r2SCAN+rVV10 gives Sm$_3$Hg$_8$ (space group R$\bar{3}$m, #166) a formation energy from the elements of -0.50 eV/atom.
HSE06 predicts that V$_{\mathrm{O}}^{0}$ (site 2 of 6) in angelellite (Fe$_4$As$_2$O$_{11}$) (34-atom cell, from the pure elements) (remark: not the ground state) has a formation energy E$_f$ of 2.40 eV.
r2SCAN gives the (310) surface of BaC4O4 (space group I4/mcm) (ending in O (out of CO2) over half a plane of Ba, CO (out of CO2) and C) a position of filled surface states above the valence band edge of 0.53 eV, an unoccupied surface-state position below the conduction band edge of 0.11 eV and a directionally averaged tensile surface stress of -0.1 N/m.
r2SCAN predicts that BaSr$_2$RuO$_5$ (space group Immm, #71) (remark: has imaginary modes) has a minimum phonon frequency (negative if imaginary) of -55 cm⁻¹.
r2SCAN gives zinc-blende boron arsenide (on the r2SCAN+rVV10 structure) a high-frequency dielectric constant of 9.30.
G0W0 with spin-orbit coupling gives ordered CdTe$_{0.5}$Se$_{0.5}$ (space group I$\bar{4}$2d, #122) a calculated energy band gap of 1.48 eV.
r2SCAN predicts that a (100) slab of ScRh$_2$Si (space group I4/mmm, #139) (8.2 Å film) has an average DOS within approximately ±0.2 eV of the Fermi level of 0.417 states/eV per atom.
r2SCAN predicts that ordered ScSe$_{0.75}$S$_{0.25}$ (space group Cmmm, #65) has a n(Sc 3d) per atom summed over filled states of 2.0, an occupied Sc 3d band centre relative to E$_F$ of -3.28 eV, a n(Se 4p) per atom summed over filled states of 4.8, an occupied Se 4p band centre relative to E$_F$ of -5.05 eV, a n(S 3p) per atom summed over filled states of 4.7 and an occupied S 3p band centre relative to E$_F$ of -5.92 eV.